Calculations on monoclinic HfZrPtTe4S2 (#8) with rVV10 (remark: doubtful: the cell and its end members may not have kept one structure) yield an E_mix (ref. HfZrPtS6 and HfZrPtTe6, both Cm) of 111.7 meV/atom.